First-principles data

* Na$_{4}$Sc$_{3}$Te$_{8}$V (R$\bar{3}$m, No. 166): r²SCAN+rVV10 computed band gap 0.00 eV
* RbMgAgTe2 (I-4m2), +0.5% uniaxial strain along [001]: mBEEF volume 32.8 Å³ per atom
* Tl2BiNpO8 (Cmmm): r²SCAN volume 14.7 Å³ per atom
* GdFeCoSi2 (I-4m2): r²SCAN electrons per atom (filled shells, Co 3d) 8.0, band centre from the Fermi level (filled shells, Co 3d) -2.02 eV, electrons per atom (filled shells, Si 3p) 3.0, band centre from the Fermi level (filled shells, Si 3p) -3.46 eV
* Fe2CrAl (P4mm): r²SCAN states at the Fermi level per eV per atom of its element (Fe 3d) 0.38, states at the Fermi level per eV per atom of its element (Cr 3d) 0.67, states at the Fermi level per eV per atom of its element (Al 3p) 0.066
* Sc2CuSi3 (P6/mmm): r²SCAN magnetic moment 0.00 μB per atom
* CHf$_{2}$N$_{2}$Zr (Imm2, No. 44): PET-OMat-S (machine-learned potential) lowest optical phonon at the zone centre (negative if imaginary) 126.3 cm⁻¹
* SSeSi (P2$_{1}$/c, No. 14), +2% axial strain in the [001] direction: LDA electron effective mass 0.56 electron masses
* Mg$_{3}$Ni$_{2}$Y$_{2}$ (Cmmm, No. 65): r²SCAN electrons per atom (filled shells, Y 4d) 2.4, band centre from the Fermi level (filled shells, Y 4d) -2.03 eV, electrons per atom (filled shells, Ni 3d) 8.9, band centre from the Fermi level (filled shells, Ni 3d) -1.92 eV
* Mn4InGaC2 (P-6m2): r²SCAN mean Bader charge (Mn) 0.83 e, mean Bader charge (In) -0.22 e, mean Bader charge (Ga) -0.31 e, mean Bader charge (C) -1.39 e
* Cl$_{5}$K$_{2}$Pu (Pnma, No. 62): r²SCAN+rVV10 formation energy -2.46 eV per atom
* Pd$_{5}$Zn (C2/m, No. 12): GGA-PBEsol (remark: without LO-TO splitting) highest zone-center phonon 236 cm⁻¹
* Ag$_{2}$GaInS$_{4}$ (I$\bar{4}$, No. 82), Ag vacancy, 2c site (0, 0.5, 0.25), most favorable growth conditions for this defect: r²SCAN with HSE06 band edges formation energy with Fermi level in mid gap 0.38 eV
* Al$_{2}$InSb$_{3}$ (Cc, No. 9), In antisite on the Al site, 4a position (0.0, 0.25, 0.5), optimal growth conditions for forming this defect: r²SCAN+rVV10 with HSE06 band edges formation energy with Fermi level in mid gap 0.02 eV
* CdIn4As4Se (R3m): r²SCAN+rVV10 vibrational free energy (50 K) 25 meV/atom, vibrational free energy (100 K) 19 meV/atom, vibrational free energy (298 K) -42 meV/atom, vibrational free energy (600 K) -196 meV/atom, vibrational free energy (1000 K) -460 meV/atom
* zinc-blende GaAs (F-43m), P on Ga's site: DD-RSH-CAM zero phonon line (electron capture at charge +2) 0.83 eV, relaxation energy (electron capture at charge +2) 0.23 eV, mean phonon energy (electron capture at charge +2) 24 meV, lower bound on the Huang Rhys factor (electron capture at charge +2) 9.9, classical barrier to nonradiative capture (electron capture at charge +2) 0.38 eV, emission peak if radiative (electron capture at charge +2) 0.60 eV